With r²SCAN with HSE06 band edges, we obtain for Mg_La in delafossite LaCuO2 [R-3m] (optimal growth conditions for forming the defect) (remark: further charges may be stable) a formation energy with Fermi level in mid gap of 1.45 eV.
Calculations on interstitial O in K2Zn(H2P2O7)2·2H2O [P-1] (in the growth that favours it most) with r²SCAN with HSE06 band edges yield a formation energy with Fermi level in mid gap of 2.31 eV.
With r²SCAN with HSE06 band edges, we obtain for N on Te's site in Cu2HfTe2Se [C2/m] (site 4i at 0.42 0 0.63, in the growth that favours it most) a formation energy with Fermi level in mid gap of 2.57 eV.
Calculations on N_O in tetragonal yttrium niobate (optimal growth conditions for forming the defect) with r²SCAN with HSE06 band edges (remark: further charges may be stable) yield a formation energy with Fermi level in mid gap of 1.83 eV.